Computed values

At the r2SCAN level, Mg6SiO8 [No. 225] (at 600 K) shows a median heat-carrier MFP of 15 nm, a median velocity of the phonons responsible for heat conduction of 5.6 km s⁻¹ and a κ-weighted median phonon relaxation time of 2.4 ps. At the r2SCAN+U level, melilite-type Ba2CoSi2O7 (at 300 K) shows a median heat-carrier MFP of 55 nm, a median velocity of the phonons responsible for heat conduction of 2.5 km s⁻¹ and a κ-weighted median phonon relaxation time of 22 ps. According to r2SCAN, Ho3CuGeS7 [No. 173] (at 300 K) has a median heat-carrier MFP of 37 nm, a median velocity of the phonons responsible for heat conduction of 2.3 km s⁻¹ and a κ-weighted median phonon relaxation time of 14 ps. At the r2SCAN+rVV10 level, ordered Rb0.5K0.5NaS [No. 99] (at 300 K) shows a median heat-carrier MFP of 14 nm, a median velocity of the phonons responsible for heat conduction of 2.1 km s⁻¹ and a κ-weighted median phonon relaxation time of 5.8 ps. According to r2SCAN, OsSbTe [No. 14] (at 600 K) has a median heat-carrier MFP of 40 nm, a median velocity of the phonons responsible for heat conduction of 2.4 km s⁻¹ and a κ-weighted median phonon relaxation time of 17 ps. According to r2SCAN+rVV10, CdSnSbAs [I212121] (at 300 K) has a median heat-carrier MFP of 160 nm, a median velocity of the phonons responsible for heat conduction of 1.9 km s⁻¹ and a κ-weighted median phonon relaxation time of 85 ps. According to r2SCAN, double perovskite Ba2LuSbO6 (at 600 K) has a median heat-carrier MFP of 5.4 nm, a median velocity of the phonons responsible for heat conduction of 2.8 km s⁻¹ and a κ-weighted median phonon relaxation time of 2.7 ps. At the r2SCAN+U+rVV10 level, Cs3Mo2Br9 [No. 194] (at 300 K) shows a median heat-carrier MFP of 9.8 nm, a median velocity of the phonons responsible for heat conduction of 1.3 km s⁻¹ and a κ-weighted median phonon relaxation time of 6.8 ps.